Computed values

[OFR2] HfPtCu2 [P4/mmm]: cell volume (Z = 1) = 59.07 Å³, volume per atom = 14.77 Å³
[r2SCAN+rVV10] AgBSe2 [I-42d]: cell volume = 301.4 Å³, number of atoms in the cell = 16
[PBEsol] hexagonal-diamond Ge: cell volume (4 atoms) = 93.73 Å³, volume per atom = 23.43 Å³
[PBEsol] Zr2TaRh [Cmmm]: cell volume = 147.1 Å³, number of formula units Z = 2
[r2SCAN] Ba3Sr3Sb2N2 [P6_3/mmc]: cell volume = 610.6 Å³, number of formula units Z = 2, volume per atom = 30.53 Å³
[SOGGA] Zr4Ti4Ag3Hg [I4mm]: cell volume (24 atoms) = 446.9 Å³
[SevenNet-l3i5 (machine-learned potential)] MgLaZn2Ge2 [P-3m1]: cell volume = 120.5 Å³, number of formula units Z = 1
[r2SCAN+rVV10] CdSbSe [R-3m]: cell volume (hexagonal axes, 18 atoms) = 541.8 Å³
[r2SCAN] ThMn2AlGe [I4mm]: cell volume (10 atoms) = 193.1 Å³
[GFN1-xTB (tight binding)] Ga4Al3N2As5 [Imm2]: cell volume (28 atoms) = 542.5 Å³, volume per atom = 19.38 Å³
[r2SCAN] zircon-type YCrO4: cell volume (Z = 4) = 318.1 Å³
[MACE-MPA-0 (machine-learned potential)] ScBi3Fe2O9 [C2/m]: cell volume (Z = 2) = 407.4 Å³